DFT results

Calculations on Nb4C2BiS (space group P-6m2) with DFT-r2SCAN yield a plasma frequency of 4.49 eV, a rms Fermi velocity of 4.88 ×10⁵ m/s, a resistivity times mean free path of 13.0 ×10⁻¹⁶ Ω m², a lowest plasma frequency of 3.34 eV, a highest plasma frequency of 4.96 eV and a resistivity times mean free path along best axis of 10.7 ×10⁻¹⁶ Ω m².